Simulation summary

When C24H30B2N2O2 [P-1] is calculated with r²SCAN+rVV10, the shortest C–H distance is 1.08 Å, the shortest C–O distance is 1.33 Å, the shortest C–N distance is 1.34 Å, the nearest-neighbour C–C distance is 1.38 Å and the shortest B–O distance is 1.50 Å. When Ag3 Ce1 Cl8 [R3̄m] is calculated with DFT-HSE06, the computed band gap in one spin channel is 1.92 eV. We ran DFT-r2SCAN on the XPS Cr 2p signal of Cr1 F3 [R3̄c] (reference: chromium, in space group 229) and found that its ΔBE (initial-state contribution) is -1.37 eV. We ran DFT-r2SCAN on La2RuAuN [P4/mmm] and found that its DOS at the Fermi level is 0.40 per eV per atom. When the (010) surface of wurtzite-derived Mg2SbN3 [Cmc21] (ending in Mg2SbN3 over Mg2SbN3, from the bulk band edges) is calculated with DFT-HSE06, the surface electron affinity (EA) is 3.16 eV. We ran r²SCAN+rVV10 on As4 In2 Mg1 Sn1 [I4̄2m] and found that its average phonon frequency of the Mg atoms is 247 cm⁻¹, its average phonon frequency of the In atoms is 120 cm⁻¹, its average phonon frequency of the Sn atoms is 135 cm⁻¹ and its average phonon frequency of the As atoms is 167 cm⁻¹. We ran r²SCAN+rVV10 on Ag2 Ga1 In1 Te4 [I4̄] and found that its average Ag Bader charge is 0.14 e, its average In Bader charge is 0.83 e, its average Ga Bader charge is 0.72 e and its average Te Bader charge is -0.46 e. We ran DFT-HSE06 on the (001) surface of Mg4TiN4 [P-1] (ending in half a plane of Mg over N, from the bulk band edges) and found that its surface electron affinity (EA) is 1.88 eV. When Cu6FeO8 [Fm-3m] is calculated with r²SCAN+U+rVV10, the formation energy is -0.84 eV atom⁻¹. When interstitial Y in LaY7O12 [C2/c] is calculated with r²SCAN with HSE06 band edges (remark: further charges may be stable), the zero-phonon line (ZPL) for hole capture at q = +2 is 3.89 eV, the E_em (radiative h⁺ capture, initial charge +2) is 3.20 eV and the free-to-bound emission linewidth at 300 K (hole capture in charge state +2) is 0.52 eV. When Ga1 Ge1 P1 Sr2 [P2₁/m] is calculated with r²SCAN + SOC (remark: The undoped crystal's own electrons and holes change the coefficient by 10 μV/K or more up to 10¹⁸ per cm³ at 300 K, up to 10¹⁹ at 600 K and up to 10²⁰ at 900 K, and the second set's often at heavier doping and lower temperature too. Those values hang on the gap, and on giving electrons and holes the same relaxation time. r2SCAN usually makes a gap too narrow. HSE06 gives these bands a gap of 0.39 eV), the intrinsic conductivity normalised by the relaxation time τ at 300 K is 0.23 ×10¹⁸ per Ω m s, the intrinsic conductivity normalised by the relaxation time τ at 600 K is 2.1 ×10¹⁸ per Ω m s and the intrinsic conductivity normalised by the relaxation time τ at 900 K is 5.4 ×10¹⁸ per Ω m s. When Bi1 C1 Zr3 [Cmcm] is calculated with DFT-r2SCAN, the interband ε_2 averaged over 800–2500 nm is 30. We ran BLYP on bismuthinite (Bi₂S₃) [Pnma] (remark: it relaxed far from the starting structure; from a calculation that gave no moduli) and found that its second-order elastic constant C11 is 2.6 GPa, its second-order elastic constant C12 is 1.0 GPa, its second-order elastic constant C13 is 5.9 GPa, its second-order elastic constant C33 is 27.3 GPa, its second-order elastic constant C44 is 16.3 GPa and its second-order elastic constant C66 is -4.2 GPa. When Al5 Ti1 W2 [P4/mmm] ([110] axis strained uniaxially by +1%) is calculated with DFT-HSE06, the mean density of states in a window of roughly ±0.2 eV centred on E_F is 0.337 states/eV per atom. We ran r²SCAN+U on NaMnP2O7 [P21] and found that its average Bader volume per Na atom is 9.1 Å³, its average Bader volume per Mn atom is 7.9 Å³, its average Bader volume per P atom is 2.8 Å³ and its average Bader volume per O atom is 15.6 Å³. We ran DFT-r2SCAN on O2 Si1 [P2₁/c] and found that its shortest Si–O distance is 1.61 Å.